Computed values

- Zr2MnSi2 (P4/mbm): r2SCAN meta-GGA volume-normalized absorption cross section of a small nanosphere in water (400–700 nm) 14 μm²/μm³, volume-normalized absorption cross section of a small nanosphere in water (700–1350 nm) 4.9 μm²/μm³